Computed values

CsCuH₂ in C2/c was studied in AFQMC on cohesion (with the RPA's size correction), where its cohesive energy by AFQMC equals 2.45 eV per atom and its share of the cohesive energy that comes from correlation equals 45 %.